When BaInGeH (space group P3m1) is calculated with r²SCAN+rVV10, the theoretical Kane energy at the minimum direct band gap is 10.92 eV.